Compound & Symmetry & Theory & Remark & Result \\
\hline
Ru3Rh2CoAl6 & Immm & r2SCAN+rVV10 & - & conventional cell volume 307.7 Å³; number of formula units Z 2 \\
tetragonal TlInTe2 & I4/mcm & PET-OMAD-S (machine-learned potential) & - & conventional cell volume (Z = 4) 504.7 Å³ \\
VIr2Te3Se3 & Cm & r2SCAN meta-GGA & - & conventional cell volume 404.2 Å³; number of atoms in the cell 18 \\
BaCu$_{2}$SeS & I4mm, tetragonal & r2SCAN+rVV10 & - & conventional cell volume 199.4 Å³; number of formula units Z 2 \\
InSnBi & F-43m & DFT (PBEsol) & - & conventional cell volume 391.5 Å³; number of atoms in the cell 12 \\
CsAgO$_{2}$ & Pmmm, orthorhombic & N12 & - & conventional cell volume 78.96 Å³; number of formula units Z 1; volume per atom 19.74 Å³ \\
C$_{20}$H$_{14}$N$_{2}$S$_{6}$ & P2$_{1}$/c, monoclinic & PET-MAD-S 1.6+D3(BJ) (machine-learned potential) & - & conventional cell volume 968.8 Å³; number of formula units Z 2 \\
ZnHgSn2O6 & R3 & SevenNet-l3i5+D3(BJ) (machine-learned potential) & - & conventional cell volume (hexagonal axes) 370.6 Å³; number of formula units Z 3 \\
W$_{2}$MoS$_{4}$Se$_{2}$ & P$\bar{6}$m2, hexagonal & r2SCAN+D3(BJ) & - & conventional cell volume (9 atoms) 173.8 Å³ \\
ordered Ta$_{0.5}$Nb$_{0.5}$Al & I4/mmm, tetragonal & r2SCAN meta-GGA & - & conventional cell volume (8 atoms) 133.0 Å³ \\
TiCo5 & R32 & MEAM (force field) & - & conventional cell volume (hexagonal axes) 206.6 Å³; number of atoms in the cell 18 \\
La$_{3}$Mn$_{2}$Fe$_{3}$O$_{12}$ & R3, rhombohedral & r2SCAN meta-GGA & - & conventional cell volume (hexagonal axes, 60 atoms) 691.8 Å³; volume per atom 11.53 Å³ \\
CaPbHfZrO6 & Cm & MS-B86bl & - & conventional cell volume (20 atoms) 274.5 Å³; volume per atom 13.72 Å³ \\
Cs$_{3}$KV$_{2}$F$_{12}$ & P$\bar{4}$m2, tetragonal & PBE+U & - & conventional cell volume 370.6 Å³; number of formula units Z 1 \\
Fe3Rh & Pm-3m & DFT (PBEsol) & not the ground state & conventional cell volume 44.25 Å³; number of formula units Z 1 \\
Y$_{5}$Ni$_{10}$Al$_{2}$ & Imm2, orthorhombic & r2SCAN meta-GGA & - & conventional cell volume 548.8 Å³; number of formula units Z 2 \\
SnGeBi$_{4}$Te$_{8}$ & P$\bar{1}$, triclinic & rVV10 & - & conventional cell volume 487.0 Å³; number of formula units Z 1; volume per atom 34.78 Å³ \\
Ba$_{3}$SnTe & Pnma, orthorhombic & r2SCAN meta-GGA & - & conventional cell volume 1001 Å³; number of formula units Z 4 \\
Pt$_{7}$AlGe$_{2}$ & I4/mmm, tetragonal & DFT (PBEsol) & - & conventional cell volume (Z = 2) 313.3 Å³ \\
BaCd$_{2}$Sb$_{2}$ & P$\bar{3}$m1, trigonal & DFT (PBE) & - & conventional cell volume 167.6 Å³; number of formula units Z 1 \\
LiCu$_{2}$AsS$_{4}$ & I$\bar{4}$2m, tetragonal & r2SCAN meta-GGA & - & conventional cell volume 300.9 Å³; number of formula units Z 2; volume per atom 18.81 Å³ \\
ZrTi$_{5}$N$_{6}$ & P4/mmm, tetragonal & r2SCAN meta-GGA & - & conventional cell volume (Z = 1) 120.1 Å³; volume per atom 10.00 Å³ \\
AgNaCl$_{2}$ & R$\bar{3}$m, rhombohedral & DFT (PBEsol) & - & conventional cell volume (hexagonal axes, 12 atoms) 252.6 Å³ \\
NeLiBr & P63mc & r2SCAN+D4 & - & conventional cell volume 125.0 Å³; number of atoms in the cell 6; volume per atom 20.83 Å³ \\